DFT results

GeO (germanium monoxide) (P4/nmm) by DFT (LDA) -> volume of the unit cell (4 atoms) 52.12 Å³
Ag₂KAsCl₆ (R-3) by DFT-PBEsol -> volume of the unit cell (hexagonal axes) 837.9 Å³, number of atoms in the cell 30
BiAlO3 (Pcca) by DFT (r2SCAN) -> volume of the unit cell (Z = 4) 266.9 Å³
Sc₂SiI₂ (R-3m) by HSE06+D3 -> volume of the unit cell (hexagonal axes) 396.6 Å³, number of formula units Z 3
ZnCdTe₂ (P3m1) by DFT (LDA) -> volume of the unit cell 360.7 Å³, number of formula units Z 3
AuCu₄La₄Ba (Cmcm) by DFT-PBEsol -> volume of the unit cell (40 atoms) 1013 Å³
La₆As₂S (C2/m) by DFT (r2SCAN) -> volume of the unit cell 552.8 Å³, number of formula units Z 2, volume per atom 30.71 Å³
RuW3O8 (Immm) by DFT-PBEsol -> volume of the unit cell (24 atoms) 261.1 Å³, volume per atom 10.88 Å³
MnNa₃KO₄ (P-1) by PBE+U -> volume of the unit cell (Z = 2) 262.4 Å³
ZrLuGe₄ (Pm) by DFT-PBEsol (remark: doubtful: it relaxed to a cell whose proportions differ from the given one's by over 8%) -> volume of the unit cell (Z = 1) 110.6 Å³, volume per atom 18.44 Å³
Ti₂Cr₄Si₅ (Ibam) by DFT-PBE -> volume of the unit cell (44 atoms) 560.6 Å³, volume per atom 12.74 Å³
HfTa₃C₄ (I4/mmm) by PET-OMAD-S (machine-learned potential) -> volume of the unit cell (Z = 2) 179.3 Å³, volume per atom 11.20 Å³
Ir₈MoCr (P4/m) by DFT-PBEsol -> volume of the unit cell (Z = 1) 138.9 Å³
RhSbO4 (Cmmm) by PET-OMat-S (machine-learned potential) -> volume of the unit cell 138.6 Å³, number of formula units Z 2
Sr2ZnO2Cl2 (C2/m) by DFT (LDA) -> volume of the unit cell (Z = 2) 264.8 Å³
TlLi₃I₄ (Pmn2₁) by DFT-PBE -> volume of the unit cell 624.3 Å³, number of formula units Z 2